Calculated properties

r2SCAN+rVV10 run on C₁₇H₁₆Br₂N₂O₂Zn (space group P1̄, no. 2) finished: C 2p electron count per atom (filled states) = 2.7, normalized first moment of the occupied C 2p projected density of states about the VBM = -5.46 eV, O 2p electron count per atom (filled states) = 4.9, normalized first moment of the occupied O 2p projected density of states about the VBM = -3.86 eV, Br 4p electron count per atom (filled states) = 5.0, normalized first moment of the occupied Br 4p projected density of states about the VBM = -2.97 eV
r²SCAN run on CaNb₄O₆ (space group P4/mmm, no. 123) finished: Nb 4d electron count per atom (filled states) = 3.4, mean energy of the filled niobium 4d states measured from the Fermi level = -3.82 eV, O 2p electron count per atom (filled states) = 4.9, mean energy of the filled oxygen 2p states measured from the Fermi level = -6.04 eV